Calculated properties

r²SCAN+rVV10 predicts that Ac4N2Te2S (space group C2/m) has a convex hull distance ΔE_hull of 0.0 meV atom⁻¹, a crystal binding energy relative to isolated atoms of 5.64 eV/atom, a volumetric mass density of 7.74 g/cm3 and a formation energy per atom including spin-orbit coupling of -1.963 eV/atom.